DFT results

AlMgPd2 (Fm-3m, No. 225); PBEsol; min. optical phonon freq. at Γ (imag. as negative) 126.2 cm⁻¹; direction-averaged CLTE at 300 K 13.30 10⁻⁶/K; overall Grueneisen parameter (T = 300 K) 2.099; molar heat capacity at constant pressure and 300 K 95.48 J/(mol K); entropy at 298.15 K 127.96 J/(mol K)